r2SCAN predicts that Nd2MoTe4O14 in P-1 has a mean Bader basin volume (Nd) of 15.9 Å³, a mean Bader basin volume (Mo) of 11.2 Å³, a mean Bader basin volume (Te) of 19.6 Å³ and a mean Bader basin volume (O) of 15.5 Å³.

r2SCAN+U predicts that Cu3FeCmTi3O12 in R-3 has a mean Bader basin volume (Cu) of 9.8 Å³, a mean Bader basin volume (Fe) of 7.3 Å³, a mean Bader basin volume (Cm) of 15.1 Å³, a mean Bader basin volume (Ti) of 6.7 Å³ and a mean Bader basin volume (O) of 11.2 Å³.